formula & symmetry & system & theory & κ$_{ph}$ ∥ a [W m-1 K-1] & b-axis lattice thermal conductivity [W m-1 K-1] & κ$_{L}$,c [W m-1 K-1] \\
\hline
rhombohedral YMg$_{2}$Cr$_{3}$S$_{8}$ & R$\bar{3}$m & calculated at 300 K & r2SCAN & 11 & 11 & 12 \\
Ca3In2P4 & Pnnm & at 600 K & r2SCAN & 0.75 & 0.73 & 1.3 \\